rocksalt YbS (Fm-3m) was studied in r2SCAN, where its unit cell volume equals 171.0 Å³ and its number of formula units Z equals 4.
CdBaSiS4 (Ama2) was studied in r2SCAN, where its unit cell volume (28 atoms) equals 735.8 Å³.
Ga3Ru (P42/mnm) was studied in B3LYP, where its unit cell volume (Z = 4) equals 293.9 Å³.
BiRb3F6 (P-31c) was studied in r2SCAN, where its unit cell volume (Z = 2) equals 454.2 Å³.